First-principles data

Crystal, Symmetry, Functional, Result
Ru3Ge, Pm-3m, GGA-PBEsol, cell volume V 54.47 Å³; number of formula units Z 1; volume per atom 13.62 Å³
Cd4ZnSe5, R3m, HSE, unit-cell volume (hexagonal axes) 834.6 Å³; number of formula units Z 3
MgSc2Ru, P4/mmm, GGA-PBEsol, unit-cell volume (Z = 1) 78.86 Å³
LaCCl, C2/m, r2SCAN+rVV10, cell volume 277.8 Å³; number of formula units Z 4; volume per atom 23.15 Å³